Simulation summary

cubic LaPt₂ (100) on cubic CdS (100)
functional: r2SCAN+rVV10 with HSE06 band edges
remark: this method failed a lab check: a barrier's change between two metals on one substrate
Schottky barrier height for electrons: -0.175 eV
Schottky barrier height for holes: 2.29 eV

CsCl-type HoRh (110) on cubic AlAs (110)
functional: r2SCAN+rVV10 with HSE06 band edges
remark: this method failed a lab check: a barrier's change between two metals on one substrate; 4f levels left out
Schottky barrier height for electrons: 0.623 eV
Schottky barrier height for holes: 1.36 eV